DFT results

| Compound | Method | Result |
|---|---|---|
| orthorhombic perovskite lanthanum chromite (100) with a B3 beryllium telluride (110) overlayer | r²SCAN+rVV10 with HSE06 band edges | valence band offset ΔE_v (positive if lower in LaCrO₃) 2.74 eV; conduction band offset ΔE_c (positive if lower in LaCrO₃) 0.716 eV |
| tetragonal potassium tetrachloroplatinate (001) with a tetragonal cadmium germanium arsenide (110) overlayer | r²SCAN+rVV10 with HSE06 band edges | valence band offset ΔE_v (positive if lower in K₂PtCl₄) -0.10 eV; conduction band offset ΔE_c (positive if lower in K₂PtCl₄) -2.71 eV |